With r²SCAN, we obtain for Sc6InS4 [Cmcm] an interband contribution to ε2 at 0.5 eV of 66, an interband contribution to ε2 at 0.75 eV of 41, an interband contribution to ε2 at 1 eV of 30, an interband contribution to ε2 at 1.25 eV of 23, an interband contribution to ε2 at 1.5 eV of 17 and an interband contribution to ε2 at 2 eV of 11. With r²SCAN, we obtain for Sc6InP2Se3 [C2/m] an interband contribution to ε2 at 3 eV of 7.5 and an interband contribution to ε2 at 5 eV of 8.7. With r²SCAN, we obtain for Y4Pd2O [P2_1/m] an interband contribution to ε2 at 3 eV of 6.7 and an interband contribution to ε2 at 5 eV of 5.7. Calculations on Mg3Pt2Au [P4/mmm] with r²SCAN yield an interband contribution to ε2 at 3 eV of 7.4 and an interband contribution to ε2 at 5 eV of 3.9. Calculations on BaIr4Ge6 [Fmm2] with r²SCAN yield an interband contribution to ε2 at 0.5 eV of 8.5, an interband contribution to ε2 at 0.75 eV of 7.6, an interband contribution to ε2 at 1 eV of 11, an interband contribution to ε2 at 1.25 eV of 9.5, an interband contribution to ε2 at 1.5 eV of 13 and an interband contribution to ε2 at 2 eV of 17. With r²SCAN, we obtain for Y6Ru5Cu [Cmmm] an interband contribution to ε2 at 0.5 eV of 80, an interband contribution to ε2 at 0.75 eV of 36, an interband contribution to ε2 at 1 eV of 31, an interband contribution to ε2 at 1.25 eV of 21, an interband contribution to ε2 at 1.5 eV of 17 and an interband contribution to ε2 at 2 eV of 13. Calculations on CaZrSe3 [P63/mmc] with r2SCAN+rVV10 yield an interband contribution to ε2 at 3 eV of 6.7 and an interband contribution to ε2 at 5 eV of 7.3. Calculations on VCr3Mn4 [Pmmm] with r²SCAN yield an interband contribution to ε2 at 0.5 eV of 14, an interband contribution to ε2 at 0.75 eV of 8.0, an interband contribution to ε2 at 1 eV of 9.2, an interband contribution to ε2 at 1.25 eV of 13, an interband contribution to ε2 at 1.5 eV of 18 and an interband contribution to ε2 at 2 eV of 15. With r²SCAN, we obtain for Sr5Cu2Zn5 [C2/m] an interband contribution to ε2 at 0.5 eV of 95, an interband contribution to ε2 at 0.75 eV of 50, an interband contribution to ε2 at 1 eV of 34, an interband contribution to ε2 at 1.25 eV of 22, an interband contribution to ε2 at 1.5 eV of 15 and an interband contribution to ε2 at 2 eV of 7.8. Calculations on CaPtGa3 [Cmcm] with r²SCAN yield an interband contribution to ε2 at 0.5 eV of 46, an interband contribution to ε2 at 0.75 eV of 52, an interband contribution to ε2 at 1 eV of 36, an interband contribution to ε2 at 1.25 eV of 28, an interband contribution to ε2 at 1.5 eV of 28 and an interband contribution to ε2 at 2 eV of 22. With r2SCAN+rVV10, we obtain for Y8As3Te4Se [R-3m] an interband contribution to ε2 at 0.5 eV of 38, an interband contribution to ε2 at 0.75 eV of 9.0, an interband contribution to ε2 at 1 eV of 3.4, an interband contribution to ε2 at 1.25 eV of 5.7, an interband contribution to ε2 at 1.5 eV of 9.8 and an interband contribution to ε2 at 2 eV of 4.1. Calculations on SrPdZnGe2 [I-4m2] with r²SCAN yield an interband contribution to ε2 at 3 eV of 16 and an interband contribution to ε2 at 5 eV of 6.9. With r²SCAN, we obtain for TaV [Cmcm] an interband contribution to ε2 at 0.5 eV of 60, an interband contribution to ε2 at 0.75 eV of 51, an interband contribution to ε2 at 1 eV of 45, an interband contribution to ε2 at 1.25 eV of 41, an interband contribution to ε2 at 1.5 eV of 39 and an interband contribution to ε2 at 2 eV of 40. With r²SCAN, we obtain for Ca2PtAu3Al4 [P-4m2] an interband contribution to ε2 at 3 eV of 6.0 and an interband contribution to ε2 at 5 eV of 5.6. Calculations on La4Pd12Cu [Im-3m] with r²SCAN yield an interband contribution to ε2 at 0.5 eV of 21, an interband contribution to ε2 at 0.75 eV of 13, an interband contribution to ε2 at 1 eV of 6.6, an interband contribution to ε2 at 1.25 eV of 11, an interband contribution to ε2 at 1.5 eV of 16 and an interband contribution to ε2 at 2 eV of 16. Calculations on KRu4O8 [I4/m] with r²SCAN yield an interband contribution to ε2 at 0.5 eV of 5.1, an interband contribution to ε2 at 0.75 eV of 9.0, an interband contribution to ε2 at 1 eV of 7.9, an interband contribution to ε2 at 1.25 eV of 6.2, an interband contribution to ε2 at 1.5 eV of 15 and an interband contribution to ε2 at 2 eV of 6.0. Calculations on A15 Fe with r²SCAN yield an interband contribution to ε2 at 3 eV of 15 and an interband contribution to ε2 at 5 eV of 5.5. Calculations on Hf4ZnC2 [Cmcm] with r²SCAN yield an interband contribution to ε2 at 3 eV of 10 and an interband contribution to ε2 at 5 eV of 7.9. With r²SCAN, we obtain for ZrRuAs [Pnma] an interband contribution to ε2 at 0.5 eV of 21, an interband contribution to ε2 at 0.75 eV of 15, an interband contribution to ε2 at 1 eV of 15, an interband contribution to ε2 at 1.25 eV of 31, an interband contribution to ε2 at 1.5 eV of 29 and an interband contribution to ε2 at 2 eV of 20. Calculations on Y6NiZn5 [Cmmm] with r²SCAN yield an interband contribution to ε2 at 0.5 eV of 50, an interband contribution to ε2 at 0.75 eV of 29, an interband contribution to ε2 at 1 eV of 20, an interband contribution to ε2 at 1.25 eV of 17, an interband contribution to ε2 at 1.5 eV of 14 and an interband contribution to ε2 at 2 eV of 15. With r2SCAN+rVV10, we obtain for Sn5AsTe4 [I4/mmm] an interband contribution to ε2 at 0.5 eV of 18, an interband contribution to ε2 at 0.75 eV of 4.8, an interband contribution to ε2 at 1 eV of 13, an interband contribution to ε2 at 1.25 eV of 43, an interband contribution to ε2 at 1.5 eV of 70 and an interband contribution to ε2 at 2 eV of 44. Calculations on La4Zn3 [R-3m] with r²SCAN yield an interband contribution to ε2 at 0.5 eV of 76, an interband contribution to ε2 at 0.75 eV of 42, an interband contribution to ε2 at 1 eV of 26, an interband contribution to ε2 at 1.25 eV of 24, an interband contribution to ε2 at 1.5 eV of 25 and an interband contribution to ε2 at 2 eV of 19. Calculations on UBN [Cmcm] with r²SCAN yield an interband contribution to ε2 at 3 eV of 11 and an interband contribution to ε2 at 5 eV of 6.8. With r²SCAN, we obtain for HfZrP2 [P6_3mc] an interband contribution to ε2 at 0.5 eV of 47, an interband contribution to ε2 at 0.75 eV of 39, an interband contribution to ε2 at 1 eV of 33, an interband contribution to ε2 at 1.25 eV of 30, an interband contribution to ε2 at 1.5 eV of 26 and an interband contribution to ε2 at 2 eV of 19.